Calculated properties

Crystal & Space group & Case & Functional & Remark & Computed band gap in LDA [eV] \\
\hline
NdSc$_{7}$Hf$_{8}$N$_{16}$ & R$\bar{3}$m, No. 166 & compare: mixture & DFT (LDA) & 4f levels left out & 0.00 \\